First-principles data

Compound & Space group & Method & Result \\
\hline
AgMgInSe$_{3}$ & Cm & Boltzmann equation in the hybrid HSE06 & ratio of coherences' conductivity κ$_{C}$ to total lattice thermal conductivity at 300 K (Boltzmann equation, HSE06) 3.55 %; maximum-to-minimum directional phonon thermal conductivity ratio at 300 K from HSE06 1.28; lowest principal lattice thermal conductivity κ$_{lat}$ at T = 300 K with the HSE06 hybrid functional 1.75 W m⁻¹ K⁻¹; average frequency-normalised phonon broadening at 300 K at the HSE06 level 3.4 %; orientationally averaged κ$_{ph}$ at T = 300 K from the BTE with HSE06 force constants 1.96 W m⁻¹ K⁻¹ \\
Ba2CuO3 & Immm & Boltzmann equation in the hybrid HSE06 & ratio of coherences' conductivity κ$_{C}$ to total lattice thermal conductivity at 300 K (Boltzmann equation, HSE06) 4.46 %; average phonon linewidth-to-frequency ratio at 300 K from the Boltzmann transport equation with HSE06 3.29 % \\